DFT results

DFT (r2SCAN) gives HfTi3Zn8 (P3m1) a principal component of the electric field gradient at the hafnium site of -1.11 ×10²¹ V/m², a η of the EFG at Hf of 0.00, a Hf quadrupolar coupling constant CQ (absolute value) of 90.1 MHz and a highest NQR transition frequency for Hf of 19.3 MHz. hybrid DFT (HSE06) predicts that a Hᵢ center in tetragonal ZnBeGe₂N₄ (I4̄) has a (+/−) charge transition level above the VBM of 3.23 eV and a (+/−) charge transition level below the CBM of 0.59 eV.